DFT results

BaNi8As4 (No. 87)
functional: DFT-PBE
net magnetic moment: 0.00 μB/formula unit

Ru2TaGe (I4/mmm)
functional: r2SCAN+rVV10
remark: the magnetic order is undecided
total magnetic moment: 0.9 μB/formula unit

AlVO3 (No. 161)
functional: r2SCANh
total spin moment per formula unit: 2.0 μB

FeRhAu (No. 129)
functional: DFT (LDA)
remark: another spin order may be lower
net moment: 2.81 μB per formula unit

FePtPd6 (P4/mmm)
functional: BLYP
total magnetic moment per formula unit: 5.03 μB

PbSi3 (No. 115)
functional: DFT (r2SCAN)
total magnetic moment per formula unit: 0.00 μB

CdSn7(SCN)8F8 (No. 8)
functional: HSE06+D3
net magnetic moment: 0.00 μB/formula unit

L12 VPt3
functional: DFT (r2SCAN)
total spin moment: 1.32 μB per formula unit

CdCr2Te4 (R-3m)
functional: r2SCAN+rVV10
remark: the magnetic order is undecided
total magnetic moment per formula unit: 0.00 μB

Pb3MnBi2O9 (No. 164)
functional: DFT-PBEsol
remark: another spin order may be lower
total magnetic moment: 3.18 μB per formula unit

Nd8V7SiO32 (No. 23)
functional: DFT (r2SCAN)
remark: 4f moments left out; the magnetic order is undecided
total spin moment: 1.00 μB per formula unit

La2Pd2Pb (P4/mbm)
functional: DFT (r2SCAN)
magnetic moment per formula unit: 0.00 μB

Rb2(OH)2·H2O (No. 8)
functional: r2SCAN+rVV10
net magnetic moment: 0.00 μB per formula unit

TiFe2Al (No. 123)
functional: DFT (r2SCAN)
remark: other calculations of this phase find no net moment
magnetic moment per formula unit: 0.95 μB

V2MoWO10 (No. 81)
functional: r2SCAN+D3(BJ)-ATM
remark: not the ground state
magnetic moment: 2.00 μB/formula unit

Cs2NaLuCl6 double perovskite
functional: r2SCAN0
total spin moment: 0.00 μB per formula unit

Mg8Pd (No. 139)
functional: r2SCAN+rVV10
magnetic moment: 0.00 μB per formula unit

CuCoF6 (No. 163)
functional: r2SCAN+U
total spin moment: 2.0 μB per formula unit

MnFe2Si3 (No. 65)
functional: HSE12s
net moment: 7.31 μB/formula unit

VO(HPO4)·4H2O (No. 2)
functional: r2SCAN+U+rVV10
magnetic moment: 1.0 μB per formula unit

La5Ir2 (No. 15)
functional: DFT-PBE
total magnetic moment per formula unit: 0.00 μB

Sr2NbMoO6 (No. 194)
functional: r2SCAN+rVV10
magnetic moment: 0.00 μB per formula unit

PdZn2Al (F-43m)
functional: DFT-PBEsol
net magnetic moment per formula unit: 0.00 μB

In2Ga2SiTe4 (P-4)
functional: r2SCAN+rVV10
net moment: 0.00 μB per formula unit

CaAc2ZrTe6 (No. 14)
functional: r2SCAN+rVV10
magnetic moment: 0.00 μB/formula unit

CsHg2MnI8 (No. 2)
functional: r2SCAN+U+rVV10
total magnetic moment per formula unit: 4.05 μB

BaPtSb (P-6m2)
functional: r2SCAN+rVV10
net magnetic moment: 0.00 μB per formula unit

TlAgSe2 (No. 162)
functional: DFT (r2SCAN)
net moment per formula unit: 0.00 μB

HfSnN2 (R3m)
functional: r2SCAN+rVV10
magnetic moment: 0.00 μB per formula unit

Ni2Cu3 (No. 71)
functional: DFT (LDA)
total magnetic moment per formula unit: 0.19 μB

Pb2FeBiO6 (Fm-3m)
functional: MS1
remark: another spin order may be lower
total spin moment: 2.96 μB per formula unit

GdMg11GaSi11O36 (No. 6)
functional: DFT (r2SCAN)
remark: the magnetic order is undecided
net moment per formula unit: 7.00 μB